hexagonal BaAg5(10-10) deposited on monoclinic TaAs2(10-1) was studied in r²SCAN+rVV10, where its work of separation equals 1.63 J/m^2, its minimum distance across the interface d_min equals 2.50 Å and its interfacial contact potential equals -2.28 eV.
orthorhombic Au2O3(100) deposited on cubic CdF2(111) was studied in r²SCAN+rVV10, where its work of separation equals 0.57 J/m^2, its minimum distance across the interface d_min equals 2.03 Å and its interface dipole equals 0.21 eV.